Simulation summary

Within r²SCAN+rVV10, ReIrB<sub>4</sub> (Pmm2) is found to have a mass per unit volume of 12.61 g/cc, an energy relative to competing phases of 60 meV per atom, an E<sub>coh</sub> of 7.05 eV per atom and a DOS at E<sub>F</sub> of 0.33 per eV per atom. the Sr defect in 3e16 cm⁻³ doped Ga<sub>20</sub>In<sub>16</sub>N<sub>36</sub> of thickness 400 nm was studied in VASP (PBE+U), where its energy of the defect level above the VB edge equals 0.7507 eV, its open-circuit voltage V<sub>oc</sub> equals 1.28 V and its power conversion efficiency equals 9.46 %. Within DFT-LDA, anticotunnite lithium sulfide is found to have a 58.4 nm reflectivity calculated with time-dependent DFT of 4.1 %, a 30.4 nm reflectivity calculated with time-dependent DFT of 0.09 %, a TDDFT absorption depth at 58.4 nm of 31.9 nm and a TDDFT absorption depth at 30.4 nm of 648.5 nm. Cs<sub>11</sub>Hg<sub>4</sub>Te<sub>4</sub>F<sub>11</sub> (R3m) was studied in rev-vdW-DF2, where its mass per unit volume equals 5.53 g/cc, its energy relative to competing phases equals 39 meV per atom and its DOS at E<sub>F</sub> equals 0.00 per eV per atom. Within r²SCAN, LiLaGeS<sub>4</sub> (P2<sub>1</sub>/m) is found to have a mass per unit volume of 3.40 g/cc and an E<sub>coh</sub> of 4.41 eV per atom. WNbAlC (P-6m2) was studied in SevenNet-l3i5 (machine-learned potential), where its lowest ω<sub>opt</sub>(Γ) (< 0 if imaginary) equals 48.27 cm-1. Ta4NiC (P4/mcc) was studied in DFT-LDA, where its atomic volume equals 14 A^3/atom. Within r²SCAN, Li<sub>2</sub>PtGa (F-43m) is found to have a solar absorptivity of a planar surface of 21 %, a −ε′/ε″ (633 nm) of 2.72, an optical reflectivity at a wavelength of 633 nm of 85 %, a light transmittance τ<sub>v</sub> of a layer of thickness 10 nm under daylight illumination of 45 %, a reflectance difference between polarizations at 633 nm of 0 points and an imaginary part of the interband dielectric function averaged over 800–2500 nm of 24.1.